| crystal | space group | method | remark | total magnetic moment [μB/formula unit] |
|---|---|---|---|---|
| Cu3 Li1 Ni1 | #63 | r²SCAN | - | 0.00 |
| Ag1 Mg2 Sc1 | #216 | r²SCAN | - | 0.00 |
| Al1 Cd1 Cu1 Te3 | #8 | r²SCAN | - | 0.00 |
| ScIn3O6 | Ia-3 | r²SCAN | - | 0.00 |
| B2 Ca1 Rh3 | #191 | r²SCAN | - | 0.00 |
| Co1 Fe1 | #65 | LDA | - | 4.03 |
| Ir3 Mo3 Pd1 | #176 | r2SCAN+rVV10 | - | 0.00 |
| H3 Ni1 Ta1 | #63 | r²SCAN | - | 0.00 |
| Au1 Y1 Zn4 | #187 | r²SCAN | - | 0.00 |
| B2 Ir5 Mg3 | #55 | r²SCAN | - | 0.00 |
| FeNiB | Ima2 | PBEsol | - | 2.11 |
| Ti6PdAl | C2/m | r²SCAN | - | 0.00 |
| Cl8 K6 Mn1 | #225 | r²SCAN | another spin order may be lower | 5.00 |
| Al3 As5 In2 | #36 | r2SCANh | - | 0.00 |
| N4 O8 Zr7 | #1 | HSE06 | - | 0.00 |
| ZrMnFe | Cm | PBE | - | 0.00 |